Within DFT-PBEsol, CsK3V4N8 in P-4m2 is found to have a unit cell volume of 277.1 Å³ and a number of formula units Z of 1.

CaLa2FeO6 in R-3, #148 was studied in MACE-MPA-0 (machine-learned potential), where its volume of the unit cell (hexagonal axes, 30 atoms) equals 408.4 Å³.

Within DFT-PBE, NaLiTaNbO6 in R3, #146 is found to have a cell volume (hexagonal axes) of 350.5 Å³ and a number of formula units Z of 3.

Sc3Ag2Zn2 in I4mm, #107 was studied in DFT (r2SCAN), where its unit cell volume equals 259.8 Å³, its number of formula units Z equals 2 and its volume per atom equals 18.56 Å³.

InAuSb2 in P3m1, #156 was studied in PET-OMat-S (machine-learned potential), where its unit cell volume (Z = 1) equals 132.3 Å³.

NiRhCuAl in Pmm2, #25 was studied in DFT-PBEsol, where its unit cell volume equals 48.89 Å³ and its number of atoms in the cell equals 4.

Within DFT-PBE, Al5PAs2Sb2 in R3m is found to have a unit cell volume (hexagonal axes) of 771.8 Å³, a number of formula units Z of 3 and a volume per atom of 25.73 Å³.

Within DFT (r2SCAN), LaGa2Al2 in I4/mmm, #139 is found to have a unit cell volume of 202.7 Å³ and a number of atoms in the cell of 10.

Within DFT (r2SCAN), Ba3Cu6Ga5 in Immm is found to have a unit cell volume (Z = 2) of 575.7 Å³.

TiRh2NiB in P4/mmm was studied in DFT-PBEsol, where its volume of the unit cell equals 61.88 Å³, its number of atoms in the cell equals 5 and its volume per atom equals 12.38 Å³.

Within r2SCAN+rVV10, Sr(OH)Br in P2_13, #198 is found to have a volume of the conventional unit cell of 307.8 Å³, a number of formula units Z of 4 and a volume per atom of 19.24 Å³.

LiAlTcO4 in Imm2, #44 was studied in DFT (r2SCAN), where its unit cell volume (28 atoms) equals 272.4 Å³ and its volume per atom equals 9.730 Å³.

Mg6ZnO7 in R-3m, #166 was studied in MACE-MPA-0 (machine-learned potential), where its unit cell volume (hexagonal axes) equals 408.3 Å³, its number of atoms in the cell equals 42 and its volume per atom equals 9.720 Å³.

TaNb12Pt3 in Pmmm was studied in DFT (r2SCAN), where its conventional cell volume equals 281.1 Å³ and its number of atoms in the cell equals 16.

BeB5P3 in P-43m, #215 was studied in DFT-PBE, where its volume of the unit cell (Z = 1) equals 90.72 Å³.

Mo was studied in DFT (r2SCAN), where its unit cell volume equals 31.41 Å³ and its number of atoms in the cell equals 2.